First-principles data

At the r2SCAN+U shifted to the HSE06 gap level, MnO8SbV2 (Cmmm, orthorhombic) shows a calculated blueshift of the absorption onset from the bandgap of 0.25 eV, an energy at which direct absorption first reaches 10 per micrometre of 2.12 eV, a direct absorption coefficient at 589 nm of 0.00 per μm and a theoretical maximum power conversion efficiency of a 0.5 μm thick solar cell from direct absorption of 17.4 %.

At the HSE06+SOC level, p-type conduction in B3InO9Sr3 (R-3, rhombohedral) (remark: The holes are so heavy that they may hop rather than move in bands, which the calculation assumes) shows a maximum power factor per unit relaxation time (PF/τ) at 300 K of 9.2 ×10¹⁰ W/(m K² s), a maximum power factor per unit relaxation time (PF/τ) at 600 K of 8.9 ×10¹⁰ W/(m K² s) and a maximum power factor per unit relaxation time (PF/τ) at 900 K of 7.9 ×10¹⁰ W/(m K² s).

At the r2SCAN+rVV10 level, the copper magnesium indium telluride CuMgIn2Te4 (I-42m, tetragonal) shows an occupied Te 5s band centre relative to EF of -12.51 eV, a number of electrons in occupied 5p states per Te atom of 4.6 and an occupied Te 5p band centre relative to EF of -4.06 eV.

At the r2SCAN+rVV10 level, I4/mmm In(101) on Im-3m Ta(110), fit 3 shows a work of separation W_sep of 2.72 J/m^2, a closest atomic contact across the interface of 2.87 Å and a work function difference (In minus Ta) of -0.918 eV.

At the DFT-LDA level, AgAs3SiSn (P1, triclinic) shows an average volume per atom of 24.0 Å3/atom.

According to DFT (r2SCAN), the Ti-V-Mn compound Ti4V3Mn5 (Amm2, orthorhombic) (remark: metallic, and in good metals electrons carry most of the heat) has a bulk/shear modulus ratio of 1.51, a longitudinal wave speed cL of 5.86 km s⁻¹, a transverse speed of sound of 3.48 km s⁻¹, an average speed of sound of 3.85 km s⁻¹, a Debye temperature (ΘD) of 474 K and a κ_min of 1.2 W/m·K.

At the DFT (r2SCAN) level, the Mn-Pt compound MnPt (Pmma, orthorhombic) shows a ΔHf of -0.66 eV atom⁻¹.

At the HSE06+SOC level, Ba2Ca2OSb2 (I4/mmm, tetragonal) shows an undoped electrical conductivity over relaxation time along the a axis at 600 K of 0.0043 ×10¹⁸ per Ω m s, an undoped electrical conductivity over relaxation time along the a axis at 900 K of 0.077 ×10¹⁸ per Ω m s, a σcc/τ at zero doping and T = 600 K of 0.00043 ×10¹⁸ per Ω m s and a σcc/τ at zero doping and T = 900 K of 0.0072 ×10¹⁸ per Ω m s.

According to DFT (r2SCAN), the Zr-Au-In compound ZrAuIn (F-43m, cubic) (remark: signs depend on the cell's orientation) has a NLO coefficient d14 of -426 pm/V.

At the DFT (r2SCAN) level, As2K3O6Y (P-3m1, trigonal) shows an energy above hull (E_hull) of 0.0 meV/atom, an E_coh per atom of 4.68 eV atom⁻¹ and a mass density of 3.62 g/cc.

According to r2SCAN+rVV10, the Nb(100)/hexagonal Si3N4(10-10) interface, coincidence cell 3 has a closest atomic contact across the interface of 2.08 Å and an interfacial dipole shift of -1.55 eV.

At the r2SCAN+rVV10 level, Tl2Pb(SeO4)2 (R-3m) shows a Se–O nearest-neighbor distance of 1.64 Å, a Pb–O nearest-neighbor distance of 2.62 Å and a Tl–O nearest-neighbor distance of 2.67 Å.

At the HISS level, the Lu-Rh-Au compound LuRhAu2 (P4/mmm, tetragonal) shows a wavenumber of the lowest-lying optical phonon at the Brillouin zone centre (negative if imaginary) of 97.21 1/cm.

At the DFT (r2SCAN) level, Sr2Pd3CuAs4 (P-4m2) shows a reflection dip wavelength λ_dip of 450 nm and a reflectance at the dip of 22 %.

At the DFT (r2SCAN) level, the zinc manganese oxide ZnMnO3 (R3c, rhombohedral) shows an average volume per atom of 9.4 Å3/atom.

According to HSE06 with r2SCAN's spin-orbit shift, a PtSeS/WTeS van der Waals heterostructure has a calculated energy gap of WTeS of 1.65 eV and a calculated energy gap of PtSeS of 2.11 eV.